Calculated properties

PBEsol gives rutile molybdenum dioxide (P42/mnm) a total magnetic moment of 1.84 μB/formula unit.
r2SCAN predicts that Cd2ZrO4 (C2/m) has a total magnetic moment of 0.00 μB/formula unit.
PBE gives Heusler Co2MnGa (Fm-3m) a total magnetic moment of 4.11 μB/formula unit.
BEEF-vdW predicts that Nd2CuZn4Ga3 (P-4m2) (remark: another spin order may be lower) has a total magnetic moment of 7.56 μB/formula unit.
v2-sregTM gives Co2Pt2Ni7 (C2/m) a total magnetic moment of 8.94 μB/formula unit.
OFR2 gives Li2CrCl4 (C2/m) a total magnetic moment of 0.00 μB/formula unit.
PBEsol gives Nb2Mn2Ru2AlGa (P-4m2) (remark: another spin order may be lower) a total magnetic moment of 1.82 μB/formula unit.
r2SCAN predicts that Sr3Y2P4 (C2/m) has a total magnetic moment of 0.00 μB/formula unit.
r2SCAN+D4 gives Zr3Te4I4 (P3m1) a total magnetic moment of 0.00 μB/formula unit.
r2SCAN gives Ru3IrO8 (Immm) a total magnetic moment of 0.50 μB/formula unit.
r2SCAN+U predicts that BiMnCrO6 (P42nm) has a total magnetic moment of 0.00 μB/formula unit.
r2SCAN+rVV10 gives KEuGeS4 (P21) (remark: the magnetic order is undecided) a total magnetic moment of 6.00 μB/formula unit.
PBEsol predicts that Fe9Sn2Si (Immm) (remark: another spin order may be lower) has a total magnetic moment of 17.41 μB/formula unit.
r2SCAN predicts that Ac2MgSiAs (P4/nmm) has a total magnetic moment of 0.00 μB/formula unit.
r2SCAN gives CdGeO3 ilmenite (R-3) a total magnetic moment of 0.00 μB/formula unit.
PBEsol gives KCrSe2 (R3m) a total magnetic moment of 3.0 μB/formula unit.
r2SCAN+rVV10 gives AgInZrTe4 (Pnma) a total magnetic moment of 0.00 μB/formula unit.
LDA gives Mn6AlSnC2 (P4/mmm) (remark: another spin order may be lower) a total magnetic moment of 6.59 μB/formula unit.
r2SCAN gives ScTiSn (P4/nmm) (remark: the magnetic order is undecided) a total magnetic moment of 0.00 μB/formula unit.
r2SCAN gives Sr2CoZnO2S2 (P3m1) (remark: other calculations of this phase find no net moment) a total magnetic moment of 3.00 μB/formula unit.
r2SCAN gives K3BaMgPt (P4/nmm) a total magnetic moment of 0.00 μB/formula unit.
r2SCAN+rVV10 gives PaSnSb (P4/nmm) a total magnetic moment of 0.00 μB/formula unit.
r2SCAN gives Pa2Ni8P (Amm2) a total magnetic moment of 0.00 μB/formula unit.
r2SCAN predicts that antiperovskite Mn3HgN (Pm-3m) has a total magnetic moment of 3.64 μB/formula unit.
r2SCAN gives TaCrB3 (Cmcm) a total magnetic moment of 0.00 μB/formula unit.
r2SCAN gives MnRh6Cd4In (Amm2) (remark: another spin order may be lower) a total magnetic moment of 4.71 μB/formula unit.
SOGGA predicts that CoPt4Ge3 (I4/mmm) has a total magnetic moment of 0.00 μB/formula unit.
PBEsol predicts that ScPt2In2 (P-3m1) has a total magnetic moment of 0.00 μB/formula unit.
r2SCAN gives HfTaSi (P-62m) a total magnetic moment of 0.00 μB/formula unit.
PBEsol+SOC gives Mo2FeB2 (molybdenum iron boride) (P4/mbm) (remark: other calculations of this phase find no net moment) a total magnetic moment of 1.73 μB/formula unit.
HLE17 predicts that TiWS2Te2 (P-6m2) has a total magnetic moment of 0.14 μB/formula unit.
PBEsol predicts that PrCu2P2 (P4/nmm) (remark: another spin order may be lower) has a total magnetic moment of 2.17 μB/formula unit.